{"compound": "AuCs₂Cl₅", "space_group": "I4mm, tetragonal", "method": "r²SCAN+rVV10", "computed smallest same-k valence-to-conduction gap with SOC [eV]": 1.30}
{"compound": "TlNa₂AsCl₆", "space_group": "R3, rhombohedral", "method": "r²SCAN+rVV10", "computed smallest same-k valence-to-conduction gap with SOC [eV]": 2.98}
{"compound": "SnPbK₂O₄", "space_group": "Pmn2₁, orthorhombic", "method": "r2SCAN", "computed smallest same-k valence-to-conduction gap with SOC [eV]": 2.88}
{"compound": "Ba2ScInTe5", "space_group": "Cmc21", "method": "r²SCAN+rVV10", "computed smallest same-k valence-to-conduction gap with SOC [eV]": 0.92}
{"compound": "Sn₂InBiBr₈", "space_group": "P1̄, triclinic", "method": "r²SCAN+rVV10", "computed smallest same-k valence-to-conduction gap with SOC [eV]": 1.37}
{"compound": "AuAsOS", "space_group": "P2₁, monoclinic", "method": "r2SCAN", "computed smallest same-k valence-to-conduction gap with SOC [eV]": 2.17}